Simulation summary

According to r2SCAN, LaPt₄In in F4̄3m has a field gradient Vzz (La) of 0.00 ×10²¹ V/m² and a field gradient Vzz (In) of 0.00 ×10²¹ V/m². At the r2SCAN level, ZrVNi in Imma shows a mean Bader basin volume (Zr) of 15.1 Å³, a mean Bader basin volume (V) of 13.8 Å³ and a mean Bader basin volume (Ni) of 16.9 Å³. At the r2SCAN+U level, Ba₁₀HgPtV₆O₂₄ in P3 shows a net moment of 0.00 μB per atom. According to r2SCAN+rVV10, CaLaAsSe in R3m (600 K) has a frequency below which heat is carried (50%) of 65 cm-1 and a frequency below which heat is carried (90%) of 117 cm-1. According to r2SCAN+U, MnTaO₄ in P1̄ has a field gradient Vzz (Mn) of -3.05 ×10²¹ V/m², a field gradient's asymmetry (Mn) of 0.41, a quadrupole coupling size (Mn) of 24.3 MHz, a highest NQR line (Mn) of 7.08 MHz, a field gradient Vzz (Ta) of 18.7 ×10²¹ V/m² and a field gradient's asymmetry (Ta) of 0.47. At the r2SCAN+rVV10 level, AuCN in P6mm shows a rms displacement along one axis at 0 K (Au) of 0.040 Å, a rms displacement along one axis at 0 K (C) of 0.065 Å and a rms displacement along one axis at 0 K (N) of 0.068 Å. According to HSE06, C13H11Cl2N in P-1 has a theoretical band gap of 3.83 eV. At the r2SCAN level, a neutral Fe vacancy in Fe6Ga2Al in C2/m (Fe-rich) shows a defect formation energy of 1.13 eV. At the r2SCAN+U level, Mn₂TiO₆ in P3̄1m shows a distance to the next valence band of its spin of 0.00 eV. At the r2SCAN level, CaPdIn₄ in Cmcm shows a shear modulus of 28 GPa and a Young's modulus of 72 GPa. At the PBEsol level, rock-salt SnTe in Fm-3m shows a bulk modulus of 48 GPa. When it is measured, the bulk modulus is 42 GPa (rock-salt). According to r2SCAN, ScHf2TiP4 in P2/m has a mean Bader basin volume (Sc) of 10.2 Å³, a mean Bader basin volume (Hf) of 13.1 Å³, a mean Bader basin volume (Ti) of 10.3 Å³ and a mean Bader basin volume (P) of 23.3 Å³. According to HSE06, Zr₂CoNiSb₂ in I4̄2d has a theoretical band gap of 0.00 eV. At the r2SCAN with HSE06 band edges level, Hᵢ in Y₄C₇ in P2₁/c (at the chemical potential limit most favorable to the defect) shows a formation energy with Fermi level at valence band top (charge +1) of -0.24 eV and a formation energy with Fermi level at valence band top (charge 0) of 0.06 eV. According to r2SCAN with HSE06 band edges, interstitial H in Mg2Ti3O8 in P63mc (remark: further charges may be stable) has an emission width at 300 K (hole capture at charge 0) of 0.60 eV. At the r2SCAN level, CaMg₄Pd₅ in P4/mmm shows a mean interband ε2 from 800 to 2500 nm of 27.